1. monoclinic RhNiSi3Ge [P2/m, #10]: PBEsol+DMFT highest long-lived on-site d-electron moment in the paramagnetic (PM) phase 0.038 μB, max. d-shell μ_inst 1.129 μB, quasiparticle mass renormalization 1.040
2. rhombohedral SrPbLa2CoTe2O12 [R3, #146]: PBEsol+DMFT highest long-lived on-site d-electron moment in the paramagnetic (PM) phase 2.858 μB, max. d-shell μ_inst 2.887 μB
3. Sr3Fe2SnO9 [P-3m1]: PBEsol+DMFT highest long-lived on-site d-electron moment in the paramagnetic (PM) phase 3.794 μB, max. d-shell μ_inst 3.951 μB
4. monoclinic VSn2PtS8 [P2/m, #10], [100] axis strained by -3.6%, remaining dimensions unchanged: PBEsol+DMFT highest long-lived on-site d-electron moment in the paramagnetic (PM) phase 0.972 μB, max. d-shell μ_inst 1.924 μB, quasiparticle mass renormalization 1.956
5. tetragonal MnNi2Cu [I4/mmm, #139], (100) facet, 5.4 Å thick layer: PBEsol+DMFT highest long-lived on-site d-electron moment in the paramagnetic (PM) phase 3.825 μB, max. d-shell μ_inst 3.915 μB
6. orthorhombic TaNb2Cr2Mo [Cmmm, #65], under biaxial strain of -2.4% in the (010) plane: PBEsol+DMFT highest long-lived on-site d-electron moment in the paramagnetic (PM) phase 0.225 μB, max. d-shell μ_inst 2.003 μB, quasiparticle mass renormalization 1.180
7. trigonal Co2AlPb2 [P-3m1, #164]: PBEsol+DMFT highest long-lived on-site d-electron moment in the paramagnetic (PM) phase 0.280 μB, max. d-shell μ_inst 1.397 μB, quasiparticle mass renormalization 1.473
8. B2 TaRu, under 4.5 GPa pressure: PBEsol+DMFT highest long-lived on-site d-electron moment in the paramagnetic (PM) phase 0.227 μB, max. d-shell μ_inst 1.512 μB, quasiparticle mass renormalization 1.175
9. triclinic NiBiAsO5 [P-1, #2]: PBEsol+DMFT highest long-lived on-site d-electron moment in the paramagnetic (PM) phase 1.877 μB, max. d-shell μ_inst 1.912 μB
10. tetragonal MgMoIr2 [P4/mmm, #123]: PBEsol+DMFT highest long-lived on-site d-electron moment in the paramagnetic (PM) phase 0.092 μB, max. d-shell μ_inst 1.756 μB, quasiparticle mass renormalization 1.044
11. zircon-type LuVO4 [I41/amd]: PBEsol+DMFT highest long-lived on-site d-electron moment in the paramagnetic (PM) phase 0.034 μB, max. d-shell μ_inst 1.476 μB
12. tetragonal Pd2Co3Pt2Ni [I-4m2, #119]: PBEsol+DMFT highest long-lived on-site d-electron moment in the paramagnetic (PM) phase 1.692 μB, max. d-shell μ_inst 1.932 μB